Crystal; Symmetry; Case; Functional; Mean isomer shift δ with respect to InSb [mm/s]
ScRuSb; P-62m; 121Sb Mössbauer resonance; r2SCAN; 2.71
VMoSb4; Cm; 121Sb Mössbauer resonance; r2SCAN; -0.16
LiSrAlSb2; P3m1; 121Sb Mössbauer resonance; r2SCAN+rVV10; 1.35
Pb6Sb6S17; P21212; 121Sb Mössbauer spectrum; r2SCAN; -5.28
LaSc5Sb6; C2/m; 121Sb Mössbauer resonance; r2SCAN+rVV10; 1.19
HfZrBiSb; P-3m1; 121Sb Mössbauer resonance; r2SCAN+rVV10; 1.95
Sr2RhIr3Sb4; P-4m2; 121Sb Mössbauer spectrum; r2SCAN; 1.97
HfSb; Cmcm; 121Sb Mössbauer spectrum; r2SCAN; 1.20
Ca2MgPd4Sb3; P-4m2; 121Sb Mössbauer resonance; r2SCAN; 1.67
ordered In0.2Ga0.8Sb; R3m; 121Sb Mössbauer resonance; r2SCAN+rVV10; 0.64
Ba2Pt3CuSb4; P-4m2; 121Sb Mössbauer resonance; r2SCAN; 0.32
AlSb3Se6; P2_1/m; 121Sb Mössbauer resonance; r2SCAN+rVV10; -6.62
Ba2Pt4BiSb3; P-4m2; 121Sb Mössbauer resonance; r2SCAN+rVV10; 0.75
LaMg5Sb4; P-3m1; 121Sb Mössbauer resonance; r2SCAN+rVV10; 1.40